## Cr$_2$MnCo (space group Pmmm)
r2SCAN results
Fermi-level density of states: 0.46 per eV per atom

## MgRh$_3$C (space group Pm$\bar{3}$m)
r2SCAN results
Fermi-level density of states: 0.69 per eV per atom

## Cu$_7$As (space group Pmmn)
r2SCAN+rVV10 results
Fermi-level density of states: 0.30 per eV per atom

## copper indium selenide (space group P3m1)
r2SCAN+rVV10 results
Fermi-level density of states: 0.11 per eV per atom

## Nb$_5$Ru$_6$Sb (space group Immm)
r2SCAN results
Fermi-level density of states: 0.68 per eV per atom

## LiY$_6$In$_5$ (space group Cmmm)
r2SCAN results
Fermi-level density of states: 0.50 per eV per atom

## FeNi$_4$Ir$_2$ (space group C2/m)
r2SCAN results
Fermi-level density of states: 0.90 per eV per atom

## La$_5$SnBi$_4$ (space group I4/m)
r2SCAN+rVV10 results
Fermi-level density of states: 0.49 per eV per atom

## Sc$_3$IrGa$_5$ (space group P$\bar{6}$2m)
r2SCAN results
Fermi-level density of states: 0.29 per eV per atom

## Sc$_4$Ru$_2$GaSn (space group R$\bar{3}$m)
r2SCAN results
Fermi-level density of states: 0.46 per eV per atom

## BaScO$_3$ (space group Pm$\bar{3}$m)
r2SCAN results
Fermi-level density of states: 0.69 per eV per atom

## Y2Mg5 (space group Ibam)
r2SCAN results
Fermi-level density of states: 0.85 per eV per atom

## Ag$_8$Zn$_2$Sn (space group C2/m)
r2SCAN results
Fermi-level density of states: 0.24 per eV per atom

## Ti$_2$Rh$_9$Cu (space group P4/mmm)
r2SCAN results
Fermi-level density of states: 0.80 per eV per atom

## Y$_6$Cu$_5$Al (space group Cmmm)
r2SCAN results
Fermi-level density of states: 0.55 per eV per atom

## MgSi (space group Cmcm)
r2SCAN results
Fermi-level density of states: 0.31 per eV per atom